DFT results

MgMn2Ni9 (space group P4/mmm)
functional: r²SCAN
unit cell volume: 136.0 Å³
number of atoms in the cell: 12